When Nb3C2 (R-3c) is calculated with PET-OMAD-S (machine-learned potential), the unit cell volume (hexagonal axes, 30 atoms) is 381.9 Å³ and the volume per atom is 12.73 Å³.
When double perovskite Ba2LiO6Re (Fm-3m, No. 225) is calculated with DFT (r2SCAN), the unit cell volume is 536.0 Å³, the number of atoms in the cell is 40 and the volume per atom is 13.40 Å³.
We ran r2SCAN+rVV10 on AgCaF3 (R-3, No. 148) and found that its unit cell volume (hexagonal axes) is 440.1 Å³, its number of atoms in the cell is 30 and its volume per atom is 14.67 Å³.
When AgAuGa2Te4 (Pc) is calculated with r2SCAN+rVV10, the unit cell volume is 477.1 Å³, the number of formula units Z is 2 and the volume per atom is 29.82 Å³.